First-principles data

Ni2GaAlS5 (space group Cm); r2SCAN+rVV10; unit cell volume: 2400 Å³; number of atoms in the cell: 144; volume per atom: 16.67 Å³
rhombohedral In₇NP₆ (space group R3m); PBEsol; unit cell volume (hexagonal axes, Z = 3): 1005 Å³; volume per atom: 23.92 Å³
orthorhombic Eu₃Sb₄S₉ (space group Pnma); r2SCAN+D3; unit cell volume (Z = 4): 1530 Å³
tetragonal RuNiSrGe₂ (space group I-4m2); HSE06; unit cell volume (Z = 2): 183.8 Å³
LiFeBr4 (space group I-4); PBEsol; unit cell volume: 365.6 Å³; number of formula units Z: 2
orthorhombic GeNb₃C₃Sn (space group Pmm2); rSCAN; unit cell volume (8 atoms): 135.5 Å³; volume per atom: 16.94 Å³
tetragonal silver tetrafluoroaurate (AgAuF₄) (space group I4/mcm); PBE; unit cell volume (24 atoms): 382.3 Å³; volume per atom: 15.93 Å³
Hf2ZrGeO8 (space group C222); SCAN+rVV10; unit cell volume: 310.7 Å³; number of atoms in the cell: 24; volume per atom: 12.95 Å³
LuFeO3 (space group R3c); r2SCAN; unit cell volume (hexagonal axes): 345.0 Å³; number of formula units Z: 6
trigonal Nb₂SnCa₃O₉ (space group P-3m1); PBEsol; unit cell volume (15 atoms): 214.4 Å³; volume per atom: 14.29 Å³
monoclinic In₄Ti₃ZrSc₄ (space group C2/m); r2SCAN; unit cell volume (24 atoms): 514.7 Å³
tetragonal NiLaSi (space group I4₁md); MACE-MPA-0 (machine-learned potential); unit cell volume (Z = 4): 246.5 Å³
AsP3 (space group R-3m); rev-vdW-DF2; unit cell volume (hexagonal axes, 24 atoms): 435.9 Å³; volume per atom: 18.16 Å³
monoclinic Zn₄SrS₅ (space group C2/m); MACE-MPA-0 (machine-learned potential); unit cell volume: 388.1 Å³; number of formula units Z: 2; volume per atom: 19.40 Å³
V3Mn3Si2 (space group R32); r2SCAN; unit cell volume (hexagonal axes): 288.2 Å³; number of atoms in the cell: 24; volume per atom: 12.01 Å³
Cr3Ge (space group Fm-3m); PBEsol; unit cell volume: 190.6 Å³; number of formula units Z: 4; volume per atom: 11.91 Å³